Compound, Symmetry, Theory, Remark, Result, observed
Ba2Mg12Zn5, R-3m, DFT-r2SCAN, -, energy above hull 50 meV/atom; cohesive energy 1.77 eV/atom; states at Fermi level 0.51 per eV per atom; unenhanced Sommerfeld coefficient 22.8 mJ/(mol K²); density 3.35 g/cm³, -
AlCrTe4, No. 10, r²SCAN+rVV10, -, energy above hull 106 meV/atom; cohesive energy 3.23 eV/atom; states at Fermi level 0.64 per eV per atom; unenhanced Sommerfeld coefficient 9.06 mJ/(mol K²); density 6.02 g/cm³; formation energy with spin-orbit coupling -0.318 eV/atom, -
Nb2InC, No. 166, DFT-r2SCAN, -, energy above hull 56 meV/atom; cohesive energy 6.19 eV/atom; states at Fermi level 0.45 per eV per atom; unenhanced Sommerfeld coefficient 4.24 mJ/(mol K²); density 8.14 g/cm³, "Nb2InC (P63/mmc): Sommerfeld coefficient 12.6 mJ/(mol K²) (polycrystal, low-temperature heat capacity), density 8.29 g/cm³ (X-ray diffraction)"
Sc3Mg4Ag, No. 123, DFT-r2SCAN, -, energy above hull 25 meV/atom; cohesive energy 2.80 eV/atom; states at Fermi level 0.70 per eV per atom; unenhanced Sommerfeld coefficient 13.28 mJ/(mol K²); density 3.22 g/cm³, -
ZrSi2, Pnma, DFT-r2SCAN, -, energy above hull 64 meV/atom; cohesive energy 5.60 eV/atom; states at Fermi level 0.13 per eV per atom; unenhanced Sommerfeld coefficient 0.93 mJ/(mol K²); density 4.80 g/cm³, "ZrSi2 (orthorhombic, Cmcm): density 4880 kg/m³"
ZrTiAu, No. 107, PBEsol+DMFT, -, electronic heat capacity coefficient γ 3.273 mJ/(mol K²), -
non-crystalline Ge16Te63Se21, -, r²SCAN+rVV10, a learned potential made the glass, vibrational entropy at 300 K 5.71 k_B per atom; zero-point energy 20.7 meV/atom, -
non-crystalline 34.2Al2O3–65.8SiO2 (mol%), -, r²SCAN+rVV10, a learned potential made the glass, vibrational entropy at 300 K 1.66 k_B per atom; zero-point energy 98.1 meV/atom, -
NbWCr2, No. 225, DFT-PBEsol, -, lowest optical phonon at the zone centre (negative if imaginary) 205.8 cm⁻¹; mean linear thermal expansion coefficient at 300 K 5.488 10⁻⁶/K; mean Grüneisen parameter at 300 K 1.564; heat capacity at constant pressure at 300 K 93.00 J/(mol K); entropy at 298.15 K 106.80 J/(mol K), -
Pu3Si2, No. 14, DFT-r2SCAN, -, cohesive energy 4.38 eV/atom; states at Fermi level 1.07 per eV per atom; unenhanced Sommerfeld coefficient 12.65 mJ/(mol K²); density 11.14 g/cm³; formation energy with spin-orbit coupling -0.564 eV/atom, "Pu3Si2 (tetragonal, P4/mbm): density 11.33 g/cm³"
InSn3I8, No. 166, r²SCAN+rVV10, -, energy above hull 34 meV/atom; cohesive energy 2.56 eV/atom; states at Fermi level 0.11 per eV per atom; unenhanced Sommerfeld coefficient 3.1 mJ/(mol K²); density 5.12 g/cm³; formation energy with spin-orbit coupling -0.487 eV/atom, -
CuFeV4O12, C2, r²SCAN+U, -, vibrational entropy (50 K) 34 J/(mol K); vibrational entropy (100 K) 106 J/(mol K); vibrational entropy (200 K) 254 J/(mol K); vibrational entropy (298 K) 374 J/(mol K); vibrational entropy (600 K) 635 J/(mol K); vibrational entropy (1000 K) 851 J/(mol K), -